Computed values

According to PBEsol, BiScY3Te3 [Amm2] has a unit cell volume of 443.8 Å³ and a number of formula units Z of 2.

At the PET-OMAD-S (machine-learned potential) level, Pd2InAu [Pmm2] shows a unit cell volume (4 atoms) of 65.68 Å³.

According to r2SCAN, MgSiSb2 [Pna21] has a unit cell volume of 484.9 Å³ and a number of atoms in the cell of 16.

At the PBEsol level, AlScO3 [R3c] shows a unit cell volume (hexagonal axes, Z = 6) of 292.8 Å³.